compound  space group  theory  result
CdZnO2  I41/amd  DFT (r2SCAN)  unit-cell volume (16 atoms) 185.2 Å³
ilmenite-type ZnTiO3  R-3  DFT (PBEsol)  unit-cell volume (hexagonal axes, Z = 6) 307.9 Å³
monoclinic Cu2Mg4V2O11  C2/m  hybrid DFT (HSE06)  unit-cell volume (38 atoms) 453.7 Å³
rhombohedral ordered Ba0.2Sr0.8O  R-3m  r²SCAN+rVV10  unit-cell volume (hexagonal axes, 30 atoms) 531.9 Å³; volume per atom 17.73 Å³
orthorhombic CsTa2W7Si18C2N34  Amm2  DFT (r2SCAN)  unit-cell volume 1725 Å³; number of formula units Z 2; volume per atom 13.48 Å³
orthorhombic Pd2RhTe2Se  Pnma  DFT (PBEsol)  unit-cell volume (24 atoms) 469.4 Å³; volume per atom 19.56 Å³
rhombohedral Sc2AlGaO6  R3  SevenNet-0+D3(BJ) (machine-learned potential)  unit-cell volume (hexagonal axes) 309.7 Å³; number of atoms in the cell 30
Rb2LiHgF6  Fm-3m  r²SCAN-L  unit-cell volume (40 atoms) 605.7 Å³; volume per atom 15.14 Å³
rock-salt HfC  Fm-3m  DFT (r2SCAN)  unit-cell volume (Z = 4) 99.47 Å³
V2MoAl  Ama2  PET-OMAD-S (machine-learned potential)  unit-cell volume 221.7 Å³; number of formula units Z 4
trigonal BeZnSe2  P3m1  PW91  unit-cell volume 81.39 Å³; number of formula units Z 1
Sr2Mg3Cd  R-3m  DFT (r2SCAN)  unit-cell volume (hexagonal axes) 542.3 Å³; number of formula units Z 3
BGe2As  I-42d  DFT (r2SCAN)  unit-cell volume 285.6 Å³; number of atoms in the cell 16
orthorhombic LaCo2Si2  Fmmm  DFT (PBEsol)  unit-cell volume 311.5 Å³; number of formula units Z 4
tetragonal ScHgInC2  P-4m2  optB88-vdW  unit-cell volume 91.40 Å³; number of formula units Z 1
Ga4TeSe2S  P2/m  PET-OMat-S+D3(BJ) (machine-learned potential)  unit-cell volume 402.8 Å³; number of atoms in the cell 16